Computed values

We ran DFT-HSE06 on Sr2RuGaO6 (Fm-3m, no. 225) (remark: not the ground state) and found that its reciprocal of the direction-averaged inverse hole effective mass is 1.801 mₑ and its largest local magnetic moment (spin contribution) is 1.806 μ_B.
We ran DFT-PBEsol on KB2BiO6 (R-3, no. 148) (remark: doubtful) and found that its reciprocal of the direction-averaged inverse hole effective mass is 5.137 mₑ.
We ran DFT-PBEsol on ZrTiO4 (I41md) (at 9 GPa) and found that its reciprocal of the direction-averaged inverse hole effective mass is 1.921 mₑ.
When BiMoN3 (Ama2) is calculated with DFT-r2SCAN, the reciprocal of the direction-averaged inverse hole effective mass is 0.453 mₑ and the optical transition energy (median) is 3.828 eV.
We ran DFT-PBEsol on CdHgZn3S5 (R3m) and found that its reciprocal of the direction-averaged inverse hole effective mass is 0.372 mₑ, its modulus of rigidity (Hill average) is 24.72 GPa, its Hill-averaged Young's modulus is 66.27 GPa, its c11 is 99.30 GPa and its c12 is 52.47 GPa.
When C6H4F4I2N2 (P-1, no. 2) is calculated with r2SCAN+D3(BJ) (remark: doubtful), the reciprocal of the direction-averaged inverse hole effective mass is 1.304 mₑ.
We ran DFT-r2SCAN on K2Li3I5 (C2/m) and found that its reciprocal of the direction-averaged inverse hole effective mass is 0.984 mₑ.
We ran DFT-r2SCAN on Al3InSi2O10 (Pnn2, no. 34) (remark: doubtful) and found that its reciprocal of the direction-averaged inverse hole effective mass is 3.095 mₑ.
We ran r2SCAN+D3(BJ) on HgGeO3 (R-3c) and found that its reciprocal of the direction-averaged inverse hole effective mass is 1.994 mₑ.
We ran DFT-PBEsol on ZnSnAsP (I2_12_12_1, no. 24) (ε_[100] = +1.2%, uniaxial) (remark: doubtful: the gap is so narrow that the bands may be inverted) and found that its reciprocal of the direction-averaged inverse hole effective mass is 0.064 mₑ.
We ran optB88-vdW on tetragonal WO3 (P4/ncc, no. 130) (ε_[100] = +1.2%, uniaxial) and found that its reciprocal of the direction-averaged inverse hole effective mass is 1.621 mₑ.
We ran DFT-r2SCAN on NaInF2Cl2 (P4/mmm) and found that its reciprocal of the direction-averaged inverse hole effective mass is 0.847 mₑ and its optical transition energy (median) is 10.23 eV.
When RbLi2BiCl6 (R-3, no. 148) is calculated with EV93 (remark: doubtful), the reciprocal of the direction-averaged inverse hole effective mass is 4.340 mₑ.
We ran DFT-r2SCAN on Y3Cu3SeS5 (P31m, no. 157) and found that its reciprocal of the direction-averaged inverse hole effective mass is 0.559 mₑ.
We ran DFT-r2SCAN on BaBi2O4 (Fd-3m, no. 227) (cell parameters taken from BaLu2O4) and found that its reciprocal of the direction-averaged inverse hole effective mass is 1.873 mₑ.
We ran DFT-r2SCAN on Nb2Os3Sn2 (R3m, no. 160) (remark: doubtful: the gap is so narrow that the bands may be inverted) and found that its reciprocal of the direction-averaged inverse hole effective mass is 0.458 mₑ.